| Formula | Space group | System | Functional | Remark | Result | experimental value |
|---|---|---|---|---|---|---|
| ordered MgTe0.25Se0.75 | R3m | - | r²SCAN and r²SCAN+rVV10 | - | refractive indices for light polarised (across c) 2.118; refractive indices for light polarised (along c) 2.111 | - |
| monoclinic AlNbO4 | C2/m | missing niobium atom (VNb) | HSE | - | transition level above valence band (+3/+2) 0.78 eV; transition level below conduction band (+3/+2) 4.34 eV; transition level above valence band (+2/+1) 1.01 eV; transition level below conduction band (+2/+1) 4.10 eV; transition level above valence band (+1/0) 1.49 eV; transition level below conduction band (+1/0) 3.63 eV | - |
| amorphous Si-Mg-O-N (cation ratio Si:Mg = 70:30, N/(N+O) = 0.24) | - | - | a learned potential | - | density 2.641 g/cm³; number density 79.283 atoms/nm³; mean coordination of the cations 4.210 | - |
| Ca2Ag3Ga | Cm | - | PBEsol+D3(BJ) | doubtful: it includes the strain energy of another functional's geometry | energy of formation -0.3 eV/atom | - |
| orthorhombic GeS | Pnma | - | HSE | - | computed band gap 1.7 eV | band gap = 1.8 eV (orthorhombic) |
| wurtzite GaN | P63mc | Cd on Ga's site next to Sc on Ga's site | HSE | - | net spin moment (charge 0) 1 μB; net spin moment (charge -1) 0 μB | - |
| In6As5N | P31m | - | PBE0 | - | computed band gap 0.6 eV | - |
| La4Pt2O | I4/mmm | - | r²SCAN | - | absorption of a small sphere in water (400 to 700 nm) 22 μm²/μm³; absorption of a small sphere in water (700 to 1350 nm) 8.9 μm²/μm³ | - |